Calculated properties

According to r2SCAN meta-GGA, Mg4ZnGa (P4/mmm) has an E_hull of 67 meV/atom, a cohesive energy of the solid of 1.92 eV/atom, a DOS(E_F) of 0.31 per eV per atom, a γ_bare of 4.32 mJ/(mol K²) and a D_calc of 3.28 g/cm3.

At the PBEsol+DMFT level, Co₃Y₄Zn (Pmm2) shows an electronic specific-heat coefficient γ of 38.336 mJ/(mol K²).

At the r2SCAN meta-GGA level, GaSc₅Sn₃ (P6₃/mcm) shows an E_hull of 0.0 meV/atom, a cohesive energy of the solid of 4.37 eV/atom, a DOS(E_F) of 0.92 per eV per atom, a γ_bare of 19.53 mJ/(mol K²), a D_calc of 5.46 g/cm3 and a SOC-corrected formation energy of -0.733 eV/atom.

At the r2SCAN meta-GGA level, SrCa2Cu9 (R-3m) shows an E_hull of 41 meV/atom, a cohesive energy of the solid of 3.48 eV/atom, a DOS(E_F) of 0.41 per eV per atom, a γ_bare of 11.6 mJ/(mol K²) and a D_calc of 6.27 g/cm3.

According to r2SCAN meta-GGA, CaPtSi3 (I4mm) has an isochoric molar heat capacity at 50 K of 25.0 J/(mol K), an isochoric molar heat capacity at 100 K of 62.5 J/(mol K), an isochoric molar heat capacity at 200 K of 100.0 J/(mol K), an isochoric molar heat capacity at 298 K of 112.0 J/(mol K), an isochoric molar heat capacity at 600 K of 121.5 J/(mol K) and an isochoric molar heat capacity at 1000 K of 123.5 J/(mol K).

At the PBEsol+DMFT level, Ti5TaSb2 (P-4m2) shows an electronic specific-heat coefficient γ of 38.304 mJ/(mol K²).

At the r2SCAN+U level, TbCrO3 (Pnma) shows a S_vib(50 K) of 5.5 J/(mol K), a S_vib(100 K) of 21.0 J/(mol K), a S_vib(200 K) of 58.0 J/(mol K), a S_vib(298 K) of 91.5 J/(mol K), a S_vib(600 K) of 166.5 J/(mol K) and a S_vib(1000 K) of 227.0 J/(mol K).

At the PBEsol+DMFT level, NiAuSn (I4/mmm) shows an electronic specific-heat coefficient γ of 6.195 mJ/(mol K²).

According to r2SCAN meta-GGA, B₂MgRu (Pnma) has an E_hull of 69 meV/atom, a cohesive energy of the solid of 5.33 eV/atom, a DOS(E_F) of 0.23 per eV per atom, a γ_bare of 2.20 mJ/(mol K²) and a D_calc of 5.61 g/cm3.

At the r2SCAN meta-GGA level, Ca₄MgSr (P4/mmm) shows an E_hull of 22 meV/atom, a cohesive energy of the solid of 1.99 eV/atom, a DOS(E_F) of 1.07 per eV per atom, a γ_bare of 15.18 mJ/(mol K²) and a D_calc of 1.82 g/cm3.

At the r2SCAN meta-GGA level, InKS₂ (R3m) shows an entropy S at T = 298.15 K of 132.52 J/(mol K).

At the r2SCAN+U, quasi-harmonic to first order, at constant pressure, with the electrons' part, if any level, orthorhombic CaMnO₃ shows a heat capacity at constant pressure at 300 K (r2SCAN+U) of 97.0 J/(mol K).

According to PBEsol+DMFT, CoS₂Ti₆ (P6̄2m) has an electronic specific-heat coefficient γ of 16.794 mJ/(mol K²).

According to r2SCAN meta-GGA, ScHf4N4 (I4/m) has an E_hull of 77 meV/atom, a cohesive energy of the solid of 7.16 eV/atom, a DOS(E_F) of 0.32 per eV per atom, a γ_bare of 6.75 mJ/(mol K²), a D_calc of 11.66 g/cm3 and a SOC-corrected formation energy of -1.752 eV/atom.

According to r2SCAN meta-GGA, Ag₃In₄Sr (P4/mmm) has an E_hull of 52 meV/atom, a cohesive energy of the solid of 2.73 eV/atom, a DOS(E_F) of 0.40 per eV per atom, a γ_bare of 7.60 mJ/(mol K²) and a D_calc of 7.27 g/cm3.

According to r2SCAN meta-GGA, As₄BaRh₆ (P6̄m2) has an E_hull of 98 meV/atom, a cohesive energy of the solid of 4.81 eV/atom, a DOS(E_F) of 0.49 per eV per atom, a γ_bare of 12.6 mJ/(mol K²) and a D_calc of 9.80 g/cm3.

At the r2SCAN+U level, CoMnO₆Sc₂ (P2₁/c) shows an isochoric molar heat capacity at 50 K of 17 J/(mol K), an isochoric molar heat capacity at 100 K of 63 J/(mol K), an isochoric molar heat capacity at 200 K of 144 J/(mol K), an isochoric molar heat capacity at 298 K of 188 J/(mol K), an isochoric molar heat capacity at 600 K of 231 J/(mol K) and an isochoric molar heat capacity at 1000 K of 242 J/(mol K).

According to r2SCAN, harmonic, LiLu4Ge4 (Pnma) has a r2SCAN vibrational entropy at 298 K of 333.0 J/(mol K), a highest zone-centre mode frequency from r²SCAN, neglecting LO–TO splitting of 394 cm^-1, a phonon ω_min (r2SCAN, negative if imaginary, else 0) of 0 cm^-1, a lowest zone-centre optical mode frequency calculated with r2SCAN (negative if imaginary) of 51 cm^-1, a r²SCAN mean phonon frequency of 149 cm^-1 and a zero-point energy E_ZP from r2SCAN phonons of 27.8 meV/atom.

According to a learned potential, harmonic, on a structure that the potential relaxed and DFT didn't, O₅SiW (P4/n) has a MLIP ratio of the top to the bottom of the first phonon gap (1 if gapless) of 1.18, a ZPE (MLIP) of 90.3 meV/atom and a S_vib (298 K, MLIP) of 109.9 J/(mol K).

According to PBEsol+DMFT, NbS₈Sn₂Ti (P3m1) has an electronic specific-heat coefficient γ of 7.56 mJ/(mol K²).

At the r2SCAN meta-GGA level, TiV₅ (C2/m) shows an E_hull of 11 meV/atom, a cohesive energy of the solid of 4.67 eV/atom, a DOS(E_F) of 0.89 per eV per atom, a γ_bare of 12.54 mJ/(mol K²) and a D_calc of 5.81 g/cm3.

At the r2SCAN meta-GGA level, CoPdAs4 (P2/m) shows an E_hull of 17 meV/atom, a cohesive energy of the solid of 3.68 eV/atom, a DOS(E_F) of 0.21 per eV per atom, a γ_bare of 3.00 mJ/(mol K²) and a D_calc of 7.55 g/cm3.

At the PBEsol+DMFT level, Cr₂MoN₄V (P6̄m2) (-2.25% (0001) biaxial strain, out-of-plane dimension fixed) shows an electronic specific-heat coefficient γ of 12.472 mJ/(mol K²).

According to r2SCAN meta-GGA, VNiPt2 (Pmmn) has an E_hull of 0.0 meV/atom, a cohesive energy of the solid of 5.67 eV/atom, a DOS(E_F) of 0.63 per eV per atom, a γ_bare of 5.92 mJ/(mol K²), a D_calc of 15.5 g/cm3 and a SOC-corrected formation energy of -0.492 eV/atom.